DFT results

Formula	Space group	Functional	Result
SnAlTa	Imma, no. 74	r2SCAN-L	cell volume V 273.1 Å³; number of atoms in the cell 12
CuS6	C2, no. 5	GGA-PBE	cell volume V (Z = 4) 951.4 Å³
Pt3IrW4	Fmm2, no. 42	GGA-PBEsol	cell volume V (Z = 4) 478.7 Å³
TiSiC2	P-4m2, no. 115	GGA-PBE	cell volume V 47.51 Å³; number of atoms in the cell 4
Co2As3P3	R-3	r²SCAN	cell volume V (hexagonal axes) 754.1 Å³; number of formula units Z 6
Ca4Nb2O9	P63/m	GGA-PBEsol	cell volume V (30 atoms) 409.9 Å³; volume per atom 13.66 Å³
pyrochlore Ti2Y2O7	Fd-3m, no. 227	HSEsol	cell volume V (Z = 8) 997.9 Å³
Mo2Ti2SeTe7	P3m1, no. 156	DFT-LDA	cell volume V 291.8 Å³; number of formula units Z 1
LaH(CN2)	P21/m, no. 11	r2SCAN+rVV10	cell volume V 129.5 Å³; number of formula units Z 2
MoZrHf2N4	P4mm, no. 99	PET-OMat-S (machine-learned potential)	cell volume V 91.85 Å³; number of formula units Z 1
CoAl7W8O32	Cm	r2SCAN+U	cell volume V (96 atoms) 951.4 Å³
Ru5TaSi4	P4/mmm, no. 123	rMS-RPBEl	cell volume V (10 atoms) 130.1 Å³